With PET-OMat-S (machine-learned potential), we obtain for Nb<sub>2</sub>W (space group I4/mmm, No. 139) a cell volume V (6 atoms) of 105.0 Å³.

Calculations on Mn<sub>5</sub>O<sub>8</sub> (space group P6<sub>3</sub>mc, No. 186) with r2SCAN+U yield a cell volume V (26 atoms) of 279.8 Å³.